DFT results

crystal	symmetry	method	remark	result
ilmenite-type MgSnO<sub>3</sub>	-	r2SCAN meta-GGA	-	cell volume V (hexagonal axes) 338.7 Å³; number of formula units Z 6
Nb<sub>6</sub>NiAu	Pm-3	HSE06 hybrid DFT	-	cell volume V 135.1 Å³; number of formula units Z 1
CsTh<sub>3</sub>As<sub>4</sub>	R-3m	DFT (PBE)	-	cell volume V (hexagonal axes) 756.7 Å³; number of atoms in the cell 24
UIr<sub>2</sub>Si<sub>2</sub>	P4/nmm	r2SCAN meta-GGA	-	cell volume V 167.6 Å³; number of formula units Z 2; volume per atom 16.76 Å³
Nb<sub>3</sub>P	P4<sub>2</sub>/n	r2SCAN meta-GGA	-	cell volume V (32 atoms) 526.1 Å³
Ta<sub>3</sub>V<sub>3</sub>C	Fd-3m	r2SCAN meta-GGA	-	cell volume V 1595 Å³; number of formula units Z 16; volume per atom 14.24 Å³
TiNi15Cu14H16	P4	r2SCAN meta-GGA	-	cell volume V (Z = 1) 365.7 Å³
PbSnS2	P4/mmm	r2SCAN meta-GGA	-	cell volume V 102.6 Å³; number of formula units Z 1
Ga<sub>2</sub>Al<sub>2</sub>N<sub>3</sub>P	P3m1	DFT (PBEsol)	-	cell volume V (8 atoms) 102.1 Å³; volume per atom 12.76 Å³
BaCu<sub>2</sub>Si	P6<sub>3</sub>/mmc	DFT-LDA	-	cell volume V 161.0 Å³; number of atoms in the cell 8; volume per atom 20.13 Å³
Y<sub>2</sub>TiNiCu<sub>2</sub>Al<sub>3</sub>	Amm2	r2SCAN meta-GGA	-	cell volume V 312.2 Å³; number of formula units Z 2
WSeS	P-6m2	GFN1-xTB (tight binding)	-	cell volume V 214.9 Å³; number of formula units Z 4
AuCs	Pm-3m	DFT (PBEsol)	-	cell volume V (2 atoms) 72.44 Å³
In<sub>3</sub>Ga<sub>2</sub>Al<sub>2</sub>Sb<sub>7</sub>	I-4m2	DFT-LDA	-	cell volume V (Z = 2) 851.7 Å³
Na<sub>2</sub>NI	P-6m2	DFT-LDA	-	cell volume V 177.8 Å³; number of formula units Z 2
Hf<sub>36</sub>AlSn<sub>18</sub>P<sub>17</sub>	P-3m1	r2SCAN meta-GGA	-	cell volume V 1480 Å³; number of atoms in the cell 72
Mn4CoIr7	C2	MACE-MPA-0 (machine-learned potential)	not the ground state	cell volume V (24 atoms) 323.4 Å³
Hf4AlPb	I422	DFT-LDA	-	cell volume V (Z = 2) 247.0 Å³
B2Al5As5Sb2	R3m	DFT (PBEsol)	-	cell volume V (hexagonal axes, Z = 3) 900.2 Å³
Y<sub>2</sub>SiS	R-3m	r2SCAN meta-GGA	-	cell volume V (hexagonal axes) 280.9 Å³; number of atoms in the cell 12
HfZrNb<sub>2</sub>S<sub>8</sub>	P2/m	DFT (PBE)	-	cell volume V 227.8 Å³; number of atoms in the cell 12; volume per atom 18.98 Å³
PbFeO<sub>2</sub>	P4/mmm	r2SCAN meta-GGA	-	cell volume V 56.36 Å³; number of formula units Z 1; volume per atom 14.09 Å³
Cs<sub>2</sub>Pd<sub>3</sub>Te<sub>4</sub>	Fmmm	r2SCAN+rVV10	-	cell volume V (Z = 4) 1178 Å³; volume per atom 32.72 Å³
NiSb<sub>2</sub>Te<sub>5</sub>	P-1	r2SCAN+rVV10	-	cell volume V 1918 Å³; number of atoms in the cell 64
NbMoO<sub>3</sub>BrF<sub>4</sub>	P-1	rev-vdW-DF2	-	cell volume V (Z = 2) 359.8 Å³
CrCdInF<sub>6</sub>	P312	SevenNet-l3i5 (machine-learned potential)	-	cell volume V 162.0 Å³; number of formula units Z 1
LiGaSiO4	R3	r2SCAN meta-GGA	-	cell volume V (hexagonal axes) 1464 Å³; number of formula units Z 18
ThPb	Pm-3m	r2SCAN+SOC	-	cell volume V (2 atoms) 60.39 Å³
AgAlSe<sub>2</sub>	P4<sub>2</sub>/m	r2SCAN meta-GGA	-	cell volume V 240.1 Å³; number of formula units Z 2; volume per atom 30.01 Å³
TaNbN<sub>2</sub>	P-6	DFT (PBE)	-	cell volume V (12 atoms) 139.2 Å³; volume per atom 11.60 Å³
Y<sub>3</sub>GeTaCl<sub>5</sub>	P2<sub>1</sub>/m	r2SCAN+rVV10	-	cell volume V 923.2 Å³; number of formula units Z 4
GeSiO<sub>4</sub>	P321	r2SCAN meta-GGA	-	cell volume V (12 atoms) 199.7 Å³